compound, symmetry, method, result
orthorhombic silica (SiO2), Pccn, PBEsol, volume of the unit cell (Z = 8) 331.2 Å³
rhombohedral CrRbS2, R3m, r2SCAN, volume of the unit cell (hexagonal axes) 259.9 Å³; number of formula units Z 3
rhombohedral TiAl2InO6, R32, r2SCAN+U, volume of the unit cell (hexagonal axes) 1429 Å³; number of atoms in the cell 120
tetragonal lithium gallate (LiGaO2), P41212, r2SCAN, volume of the unit cell 178.2 Å³; number of atoms in the cell 16; volume per atom 11.14 Å³
W7Nb, P-4m2, GFN1-xTB (tight binding), volume of the unit cell 139.0 Å³; number of formula units Z 1; volume per atom 17.38 Å³
orthorhombic MoScSi, Pnma, r2SCAN, volume of the unit cell (12 atoms) 202.4 Å³
orthorhombic Pd2LaMg2, Fmmm, PET-MAD-S 1.6 (machine-learned potential), volume of the unit cell (Z = 4) 427.8 Å³
monoclinic AlInSc2N4, P2/m, PET-OMAD-S (machine-learned potential), volume of the unit cell 86.73 Å³; number of formula units Z 1
NbAsO4, Pnna, r2SCAN, volume of the unit cell (Z = 4) 322.6 Å³
rhombohedral VCrO3, R3c, PET-OMat-S (machine-learned potential), volume of the unit cell (hexagonal axes) 316.2 Å³; number of formula units Z 6
KNb12C8Se8, P3m1, r2SCAN, volume of the unit cell 529.0 Å³; number of formula units Z 1; volume per atom 18.24 Å³
orthorhombic cesium zirconate (Cs2ZrO3), Cmme, r2SCAN+rVV10, volume of the unit cell 611.8 Å³; number of atoms in the cell 24
rhombohedral FeNi, R-3m, PBE, "volume of the unit cell (hexagonal axes, 6 atoms) 68.01 Å³"
rhombohedral HfZn2SiO6, R3, PBEsol, volume of the unit cell (hexagonal axes) 297.6 Å³; number of atoms in the cell 30
rhombohedral Ga5PAs4, R3m, PET-MAD-S 1.6 (machine-learned potential), "volume of the unit cell (hexagonal axes, 30 atoms) 668.4 Å³; volume per atom 22.28 Å³"
orthorhombic SnNi2Sc2, Cmmm, PBEsol, volume of the unit cell 169.3 Å³; number of formula units Z 2
Re4MnC3, P-6m2, r2SCAN, volume of the unit cell (8 atoms) 86.72 Å³
trigonal V5Cr2Al5O18, P-3, HSE06, volume of the unit cell 560.4 Å³; number of formula units Z 2
tetragonal thulium nickel borocarbide (TmNi2B2C), I4/mmm, HSEsol, volume of the unit cell (12 atoms) 122.3 Å³; volume per atom 10.19 Å³
trigonal InB5N3P3, P3m1, r2SCAN+D3(BJ), volume of the unit cell (12 atoms) 120.9 Å³
monoclinic Nb2VHfN4, P2/m, LDA, volume of the unit cell 80.63 Å³; number of atoms in the cell 8
trigonal ZrW2C3, P-3m1, PBE, volume of the unit cell (Z = 1) 66.96 Å³; volume per atom 11.16 Å³
Ti3AlC2, P63/mmc, vdW-DF3-opt2, volume of the unit cell 150.8 Å³; number of atoms in the cell 12
tetragonal zinc tin antimonide (ZnSnSb2), I-42d, WC, volume of the unit cell (16 atoms) 493.1 Å³